* ZnCa₂AsP [Cmc2₁]: DFT-r2SCAN band gap pressure coefficient -37.0 meV/GPa, calculated volumetric deformation potential of the energy gap 1.92 eV, bulk modulus of elasticity 51.9 GPa
* Ac₃O₄ [P3̄m1], metal: Ba: DFT-r2SCAN reductive stability limit versus barium metal 0.00 V, Q_red (first step, Ba uptake) 0 mAh/g
* Al₃Cu₁₀ [P6₃/m]: DFT-r2SCAN plasma energy 6.92 eV, √⟨v_F²⟩ 8.42 ×10⁵ m/s, figure of merit ρ0λ 9.38 ×10⁻¹⁶ Ω m², min. plasma freq. 5.98 eV, maximum plasma energy ħω_p 8.48 eV, resistivity × MFP along the best axis 6.60 ×10⁻¹⁶ Ω m²
* Ag2GeSe2S [Cmc21], electrons: HSE06 + spin-orbit coupling thermopower at 900 K for a doping level of 1e+18 cm⁻³ -407 μV K⁻¹, thermopower at 900 K for a doping level of 1e+19 cm⁻³ -220 μV K⁻¹, thermopower at 900 K for a doping level of 1e+20 cm⁻³ -85 μV K⁻¹
* CaFe2O4-type Y₂SrO₄, point defect v_O, Wyckoff site 4c, atomic coordinates 0.49, 0.25, 0.28: r²SCAN with HSE06 band edges (remark: further charges may be stable) emission linewidth at room temperature for hole capture by the +1 charge state 0.62 eV
* CaZnSi2 [Cmcm]: DFT-r2SCAN imaginary part of the interband dielectric function at 0.5 eV 41, imaginary part of the interband dielectric function at 0.75 eV 27, imaginary part of the interband dielectric function at 1 eV 20, imaginary part of the interband dielectric function at 1.25 eV 15, imaginary part of the interband dielectric function at 1.5 eV 15, imaginary part of the interband dielectric function at 2 eV 17
* SnIn₄Pd₃Ba₂ [P4̄m2]: DFT-r2SCAN absorption cross section per particle volume (C_abs/V) for a small sphere immersed in water, 400 to 700 nm 26 μm²/μm³, absorption cross section per particle volume (C_abs/V) for a small sphere immersed in water, 700 to 1350 nm 5.2 μm²/μm³
* ZnMg₂TeO₆ [R3]: DFT-r2SCAN most intense Raman peak 706 1/cm, percentage contribution of the strongest mode to the total integrated Raman intensity 68, absolute Raman scattering efficiency of the strongest line 410 ×10⁻⁹ per cm per sr, Raman efficiency summed over all modes 600 ×10⁻⁹ per cm per sr, average high-frequency dielectric constant ε∞ 3.60
* Au₂CuLa₄Ge [Pmm2]: DFT-r2SCAN formation energy -0.7 eV/atom
* Nb (100)/InGaN₂ (010) [wurtzite (10-10)] junction: r²SCAN+rVV10 (remark: this method failed a lab check: work of separation) interface separation energy 3.51 J m⁻²
* Ga₂Au₈Y [C2/m]: DFT-r2SCAN absorption cross section per particle volume (C_abs/V) for a small sphere immersed in water, 400 to 700 nm 18 μm²/μm³, absorption cross section per particle volume (C_abs/V) for a small sphere immersed in water, 700 to 1350 nm 3.4 μm²/μm³
* IrNi₂Co₂ [C2/m]: DFT-r2SCAN electron occupation of the 3d subshell per cobalt atom 7.7, centre of gravity of the occupied Co 3d states with respect to the Fermi energy -2.95 eV, electron occupation of the 3d subshell per nickel atom 8.8, centre of gravity of the occupied Ni 3d states with respect to the Fermi energy -2.37 eV, electron occupation of the 5d subshell per iridium atom 8.1, centre of gravity of the occupied Ir 5d states with respect to the Fermi energy -3.59 eV
* CaAl₄O₇ (110)/SrO (100) heterointerface: r²SCAN+rVV10 with HSE06 band edges valence band offset ΔEv (positive if lower in SrO) -1.03 eV, conduction band offset ΔEc (positive if lower in SrO) 0.07 eV
* Ni₂SrP₂ [I4/mmm]: DFT-r2SCAN spectral width of the hyperbolic regime 0.00 eV, ⟨ε2^inter⟩ (800–2500 nm) 22
* Ni₄V₃P₄ [Pm]: DFT-r2SCAN average QTAIM charge of V 1.22 e, average QTAIM charge of Ni -0.05 e, average QTAIM charge of P -0.86 e
* CuLuSi (101̄2) [P6₃/mmc], CuSi termination above 2 Lu: DFT-r2SCAN change in distance of the outermost Cu atoms from the slab midplane on relaxation -0.73 Å, change in distance of the outermost Si atoms from the slab midplane on relaxation -0.29 Å